We ran AMSET without the carriers' screening of phonons (r2SCAN's bands fitted to HSE06's, with spin-orbit coupling) on Mg$_{3}$BiSb$_{5}$ [I2$_{1}$2$_{1}$2$_{1}$, orthorhombic] and found that its share of polar phonons in the pure crystal's scattering of electrons at 900 K is 80 %, its ratio of the best axis's peak power factor with electrons at 900 K by AMSET to the worst axis's at that doping is 2.1, its peak power factor with electrons at 900 K by AMSET along the best axis is 62.7 μW/(cm K²), its conductivity with 10¹⁹ electrons per cm³ at 900 K by AMSET is 77 S/cm and its mobility with 10¹⁹ electrons per cm³ at 900 K by AMSET is 48 cm²/(V s).